Calculated properties

copper(II) molybdate (C2/c) was studied in r2SCAN+U, where its net moment per formula unit equals 0.00 μB.
MoPt3Si4 (Pnma) was studied in PBEsol, where its net moment per formula unit equals 0.00 μB.
Within r2SCAN, MnFe4Co2Pd (I4/mmm) (remark: another spin order may be lower) is found to have a net moment per formula unit of 19.34 μB.
Within r2SCAN, YSnF7 (Imm2) is found to have a net moment per formula unit of 0.00 μB.
Within r2SCAN+rVV10, CsVH3 (P4/mmm) is found to have a net moment per formula unit of 0.00 μB.
HFeSe2 (Pnnm) was studied in PBE (remark: another spin order may be lower), where its net moment per formula unit equals 0.91 μB.
YPd4 (Imma) was studied in r2SCAN, where its net moment per formula unit equals 0.00 μB.
BaRuO4 (I41/a) was studied in r2SCAN (remark: not the ground state), where its net moment per formula unit equals 2.00 μB.
Within r2SCAN+rVV10, RaIn2P2 (P63/mmc) is found to have a net moment per formula unit of 0.00 μB.
CaCuGe (P-6m2) was studied in r2SCAN, where its net moment per formula unit equals 0.00 μB.
FeCo2GaC (P4/mmm) was studied in r2SCAN (remark: another spin order may be lower), where its net moment per formula unit equals 3.98 μB.
β-indium monoselenide was studied in rev-vdW-DF2, where its net moment per formula unit equals 0.00 μB.